Simulation summary

LiSrRu2O8 in C2/m by r²SCAN => saturation magnetic polarisation J_s 0.20 T, electron spin polarisation at ε_F 100 %
Zn2Te3I4 in P-3m1 by r²SCAN+D4 => shear modulus μ 9 GPa, Young modulus 23 GPa
C7H7FN2S in P21/c by r²SCAN+rVV10 => avg. Bader charge (C) 0.25 e, avg. Bader charge (H) 0.25 e, avg. Bader charge (N) -1.31 e, avg. Bader charge (S) -0.15 e, avg. Bader charge (F) -0.69 e
m-hafnium oxide, complex formed by oxygen-site carbon and oxygen-site fluorine by r²SCAN (remark: C_O–F_O(+5) may not be converged) => pairing energy (energy released on pairing) for C(O)•••• + F(O)• → (C(O)-F(O))••••• -0.89 eV